Computed values

Calculations on NaMn(SeO4)2 (C2/m) with r2SCAN yield a b-axis electron effective mass of 4.3 m_0 and an effective electron mass in the a direction of 16 m_0.